DFT results

With r2SCAN+rVV10 shifted to the HSE06 gap, we obtain for DyRbGeBr₆ (P312) (remark: 4f levels left out) a photon energy at which the direct absorption coefficient reaches 1 μm⁻¹ of 4.35 eV, a calculated absorption onset energy minus bandgap of 0.00 eV, a photon energy at which the direct absorption coefficient reaches 10 μm⁻¹ of 4.44 eV, a coefficient of direct absorption for 589 nm light of 0.00 per μm and an ideal PCE at 0.5 μm absorber thickness (direct transitions only) of 0.0 %.